Sc2Zr2Au (space group I4/mmm, No. 139) by TM -> calculated band gap Eg 0.0 eV